Formula; Symmetry; Method; S–O nearest-neighbor distance [angstrom]; Ca–O nearest-neighbor distance [angstrom]; K–O nearest-neighbor distance [angstrom]
CaK2O8S2; R-3m; DFT-r2SCAN; 1.47; 2.48; 2.59